Simulation summary

formula & symmetry & system & theory & remark & result & lab value \\
\hline
CsLuS2 (cesium lutetium sulfide) & No. 166 & - & r²SCAN & - & calculated smallest direct gap 3.138 eV & - \\
Ni2Co2SiGe3 & No. 1 & superlattice with a 2 + 2 repeat & LDA & - & density of states within about 0.4 eV of the Fermi level 0.400 states/eV per atom & - \\
graphite (carbon) & No. 194 & 2D slab, 3-layer stack & rev-vdW-DF2 & doubtful: differences from other cells or methods may come from unequal k-meshes, smearings or other settings & cleavage energy 0.44 J/m2 & - \\
Sn5ZnO6 (tin zinc oxide) & No. 6 & 2D slab, 2-layer stack & SevenNet-l3i5+D3(BJ) (machine-learned potential) & - & cleavage energy 0.44 J/m2 & - \\
Zn2BeS2Se & No. 156 & under biaxial strain of -1.5% in the (0001) plane & PBEsol+U & - & energy relative to the unstrained cell 4.664 meV/atom; mean in-plane stress, positive in tension -2.370 GPa & - \\
tungsten disulfide & No. 194 & - & HSE06+D3 & - & energy of formation -0.91 eV/atom & formation enthalpy -259.4 kJ/mol (C7, 298.15 K) \\
hafnium tetrachloride & No. 13 & - & r²SCAN+rVV10 & - & net moment 0.00 μB/atom & - \\
Rb3Sn2Br9 & P3m1 & - & r²SCAN+rVV10 & - & calculated band gap 0.80 eV & - \\